Computed values

Formula, Space group, Theory, Result
ZrW, Fd-3m, r2SCAN+SOC, volume of the unit cell (16 atoms) 294.7 Å³; volume per atom 18.42 Å³
BaPbTiSnO6, F-43m, PET-OMAD-S (machine-learned potential), volume of the unit cell 520.9 Å³; number of formula units Z 4